Computed values

1. MgAgAs-type SnAuSc: r²SCAN E(ZrBeSi-type) − E(this structure) 226 meV atom⁻¹